Simulation summary

Formula; Symmetry; Functional; Remark; Result
Cs; Im-3m; PBE0; -; unit cell volume (2 atoms) 244.1 Å³
AlB2-type WB2; -; r2SCAN; -; "cell volume V 26.24 Å³; number of atoms in the cell 3; volume per atom 8.745 Å³"
1T-TiS2; -; r2SCAN+D4; -; cell volume V (3 atoms) 58.44 Å³
NiSi; Pmmn, No. 59; PBEsol; -; "unit cell volume 45.21 Å³; number of atoms in the cell 4"
Mn4SnC2As; P-6m2, No. 187; LDA; not the ground state; "conventional cell volume 88.73 Å³; number of formula units Z 1"
beta-Li3Sb; -; CHGNet 0.3.0 (machine-learned potential); -; volume of the unit cell (16 atoms) 282.9 Å³
ordered Sn0.5Ge0.25Si0.25; C2, No. 5; MS0; -; conventional cell volume (16 atoms) 439.8 Å³
RaSc2O4; Pnma, No. 62; r2SCAN; -; "unit cell volume 389.5 Å³; number of formula units Z 4"
GeAsTe3; P21/m, No. 11; r2SCAN+rVV10; -; "unit-cell volume 286.5 Å³; number of formula units Z 2"
Ca2Pt6Si; C2/m, No. 12; r2SCAN; -; cell volume (18 atoms) 317.2 Å³
CsSbI4; Cmcm; r2SCAN; -; "unit cell volume (24 atoms) 1212 Å³; volume per atom 50.50 Å³"
LuYNi2In; Amm2, No. 38; PBEsol; -; "unit cell volume (Z = 2) 191.3 Å³; volume per atom 19.13 Å³"
kagome-staircase Ni3V2O8; -; r2SCAN+rVV10; -; cell volume (Z = 4) 541.8 Å³
B1 ZrN; -; LDA; -; "cell volume V (Z = 4) 92.68 Å³; volume per atom 11.59 Å³"
LuBiO2Cl2; Amm2, No. 38; r2SCAN+rVV10; -; "unit cell volume 235.1 Å³; number of atoms in the cell 12"
ordered Si0.5Sn0.5; Cm, No. 8; GFN1-xTB (tight binding); -; "unit cell volume 321.2 Å³; number of atoms in the cell 12"